First-principles data

compound, space group, functional, theoretical least direct gap [eV], theoretical band gap with spin-orbit coupling [eV], density [g/cm³], energy above competing phases [meV/atom]
barium copper gold oxide BaCuAuO4, C2/m, HSE06+D3, 2.80, 2.24, 6.89, 83